Task: estimate the r2SCAN result for Mg on Hf's site next to Y on Hf's site in HfO2 (Pca21) (remark: the host may rearrange around Mg_Hf(0)).
Answer: association energy for (Mg_Hf–Y_Hf)^{-} formed from Mg_Hf^{0} + Y_Hf^{-} (energy cost of separating the pair) 0.70 eV